Computed values

Pt2B(10-10)/Rb2SnCl6(111) interface
functional: r2SCAN+rVV10 with HSE06 band edges
remark: this method failed a lab check: a barrier's change between two metals on one substrate
electron barrier height: 0.75 eV
hole barrier height: 3.02 eV